intermetallic YFe₄Ni₈ (space group I4/mmm)
functional: DFT-r2SCAN
Drude plasma frequency: 4.38 eV
root-mean-square Fermi velocity: 3.07 ×10⁵ m/s
figure of merit ρ0λ: 11.1 ×10⁻¹⁶ Ω m²
smallest intraband plasma frequency: 4.18 eV
ħω_p (max): 4.76 eV
product of bulk resistivity and mean free path (ρ0λ) along the optimal axis: 8.42 ×10⁻¹⁶ Ω m²

intermetallic VNiGa (space group P6̄2m)
functional: DFT-r2SCAN
Drude plasma frequency: 1.85 eV
root-mean-square Fermi velocity: 1.29 ×10⁵ m/s
figure of merit ρ0λ: 19.8 ×10⁻¹⁶ Ω m²
smallest intraband plasma frequency: 1.71 eV
ħω_p (max): 2.09 eV
product of bulk resistivity and mean free path (ρ0λ) along the optimal axis: 16.0 ×10⁻¹⁶ Ω m²

Sc₃RuGaAl₂Ge₂ (space group Amm2)
functional: DFT-r2SCAN
Drude plasma frequency: 2.01 eV
root-mean-square Fermi velocity: 3.42 ×10⁵ m/s
figure of merit ρ0λ: 42.7 ×10⁻¹⁶ Ω m²
smallest intraband plasma frequency: 1.71 eV
ħω_p (max): 2.45 eV
product of bulk resistivity and mean free path (ρ0λ) along the optimal axis: 29.2 ×10⁻¹⁶ Ω m²

intermetallic MgHfPt (space group Pnma)
functional: DFT-r2SCAN
Drude plasma frequency: 3.29 eV
root-mean-square Fermi velocity: 4.28 ×10⁵ m/s
figure of merit ρ0λ: 20.9 ×10⁻¹⁶ Ω m²
smallest intraband plasma frequency: 3.02 eV
ħω_p (max): 3.47 eV
product of bulk resistivity and mean free path (ρ0λ) along the optimal axis: 18.8 ×10⁻¹⁶ Ω m²

intermetallic Pr₆Pd₁₃Cd₄ (space group Im3̄m)
functional: DFT-r2SCAN
Drude plasma frequency: 2.81 eV
root-mean-square Fermi velocity: 4.63 ×10⁵ m/s
figure of merit ρ0λ: 29.8 ×10⁻¹⁶ Ω m²

europium platinum germanide EuPtGe₃ (space group I4mm)
functional: DFT-r2SCAN
Drude plasma frequency: 3.81 eV
root-mean-square Fermi velocity: 5.62 ×10⁵ m/s
figure of merit ρ0λ: 20.5 ×10⁻¹⁶ Ω m²
smallest intraband plasma frequency: 2.76 eV
ħω_p (max): 4.24 eV
product of bulk resistivity and mean free path (ρ0λ) along the optimal axis: 17.3 ×10⁻¹⁶ Ω m²

palladium platinum silicide PdPt₃Si₂ (space group Pmc2₁)
functional: DFT-r2SCAN
Drude plasma frequency: 3.31 eV
root-mean-square Fermi velocity: 6.10 ×10⁵ m/s
figure of merit ρ0λ: 28.7 ×10⁻¹⁶ Ω m²
smallest intraband plasma frequency: 2.51 eV
ħω_p (max): 3.74 eV
product of bulk resistivity and mean free path (ρ0λ) along the optimal axis: 22.4 ×10⁻¹⁶ Ω m²

titanium copper nitride Ti₂CuN (space group Cmcm)
functional: DFT-r2SCAN
Drude plasma frequency: 3.25 eV
root-mean-square Fermi velocity: 3.36 ×10⁵ m/s
figure of merit ρ0λ: 16.4 ×10⁻¹⁶ Ω m²
smallest intraband plasma frequency: 2.57 eV
ħω_p (max): 3.63 eV
product of bulk resistivity and mean free path (ρ0λ) along the optimal axis: 13.3 ×10⁻¹⁶ Ω m²

Sr3Zn7Al2 (space group R-3m)
functional: DFT-r2SCAN
Drude plasma frequency: 4.43 eV
root-mean-square Fermi velocity: 6.12 ×10⁵ m/s
figure of merit ρ0λ: 16.5 ×10⁻¹⁶ Ω m²
smallest intraband plasma frequency: 4.02 eV
ħω_p (max): 4.62 eV
product of bulk resistivity and mean free path (ρ0λ) along the optimal axis: 15.6 ×10⁻¹⁶ Ω m²

intermetallic FeCuZn₄ (space group Cmmm)
functional: DFT-r2SCAN
Drude plasma frequency: 6.81 eV
root-mean-square Fermi velocity: 8.85 ×10⁵ m/s
figure of merit ρ0λ: 10.8 ×10⁻¹⁶ Ω m²
smallest intraband plasma frequency: 6.52 eV
ħω_p (max): 7.00 eV
product of bulk resistivity and mean free path (ρ0λ) along the optimal axis: 9.80 ×10⁻¹⁶ Ω m²

lanthanum gallium antimonide La₂GaSb (space group Cmcm)
functional: r2SCAN+rVV10
Drude plasma frequency: 1.99 eV
root-mean-square Fermi velocity: 3.27 ×10⁵ m/s
figure of merit ρ0λ: 42.9 ×10⁻¹⁶ Ω m²
smallest intraband plasma frequency: 0.74 eV
ħω_p (max): 2.45 eV
product of bulk resistivity and mean free path (ρ0λ) along the optimal axis: 29.0 ×10⁻¹⁶ Ω m²

intermetallic LaMg₃Co₈ (space group R3m)
functional: DFT-r2SCAN
Drude plasma frequency: 3.38 eV
root-mean-square Fermi velocity: 2.81 ×10⁵ m/s
figure of merit ρ0λ: 15.0 ×10⁻¹⁶ Ω m²
smallest intraband plasma frequency: 2.40 eV
ħω_p (max): 3.78 eV
product of bulk resistivity and mean free path (ρ0λ) along the optimal axis: 12.1 ×10⁻¹⁶ Ω m²

intermetallic Ti₂Co (space group Cmcm)
functional: DFT-r2SCAN
Drude plasma frequency: 2.47 eV
root-mean-square Fermi velocity: 2.02 ×10⁵ m/s
figure of merit ρ0λ: 17.2 ×10⁻¹⁶ Ω m²
smallest intraband plasma frequency: 2.25 eV
ħω_p (max): 2.62 eV
product of bulk resistivity and mean free path (ρ0λ) along the optimal axis: 15.8 ×10⁻¹⁶ Ω m²

intermetallic La₃Cu₂Zn₃ (space group Cmcm)
functional: DFT-r2SCAN
Drude plasma frequency: 2.92 eV
root-mean-square Fermi velocity: 3.25 ×10⁵ m/s
figure of merit ρ0λ: 20.1 ×10⁻¹⁶ Ω m²
smallest intraband plasma frequency: 2.32 eV
ħω_p (max): 3.21 eV
product of bulk resistivity and mean free path (ρ0λ) along the optimal axis: 16.6 ×10⁻¹⁶ Ω m²

intermetallic Ba₂Au₄Zn₃Al (space group P4̄m2)
functional: DFT-r2SCAN
Drude plasma frequency: 3.92 eV
root-mean-square Fermi velocity: 5.48 ×10⁵ m/s
figure of merit ρ0λ: 18.9 ×10⁻¹⁶ Ω m²
smallest intraband plasma frequency: 3.27 eV
ħω_p (max): 4.21 eV
product of bulk resistivity and mean free path (ρ0λ) along the optimal axis: 16.4 ×10⁻¹⁶ Ω m²

intermetallic FeIr₅ (space group P6̄2m)
functional: DFT-r2SCAN
Drude plasma frequency: 3.52 eV
root-mean-square Fermi velocity: 2.41 ×10⁵ m/s
figure of merit ρ0λ: 10.9 ×10⁻¹⁶ Ω m²
smallest intraband plasma frequency: 2.79 eV
ħω_p (max): 3.83 eV
product of bulk resistivity and mean free path (ρ0λ) along the optimal axis: 9.77 ×10⁻¹⁶ Ω m²